Calculated properties

Sc₅SiS₄ (I4/m) by r2SCAN => superconducting gap 0.027 meV, London penetration depth 48 nm, coherence length 3600 nm, Sommerfeld coefficient with phonon enhancement 13 mJ/(K² mol of formula units), states of both spins at Fermi level 0.41 per eV per atom, plasma energy 4.8 eV
Ti3NbN4 (Pm-3m) by r2SCAN => superconducting gap 4.0 meV, gap spread 43 %, London penetration depth 35 nm, coherence length 19 nm, Sommerfeld coefficient with phonon enhancement 18 mJ/(K² mol of formula units), states of both spins at Fermi level 0.43 per eV per atom
Zr₃GaN (Cmcm) by r2SCAN => superconducting gap 0.059 meV, London penetration depth 61 nm, coherence length 1100 nm, Sommerfeld coefficient with phonon enhancement 8.5 mJ/(K² mol of formula units), states of both spins at Fermi level 0.52 per eV per atom, plasma energy 3.8 eV
BaMg₄In₈ (I4/mmm) by r2SCAN => superconducting gap 0.20 meV, gap spread 32 %, London penetration depth 42 nm, coherence length 630 nm, Sommerfeld coefficient with phonon enhancement 19 mJ/(K² mol of formula units), states of both spins at Fermi level 0.38 per eV per atom
ZrIrSi (Pnma) by r2SCAN => superconducting gap 0.71 meV, gap spread 28 %, London penetration depth 88 nm, coherence length 53 nm, Sommerfeld coefficient with phonon enhancement 6.7 mJ/(K² mol of formula units), states of both spins at Fermi level 0.56 per eV per atom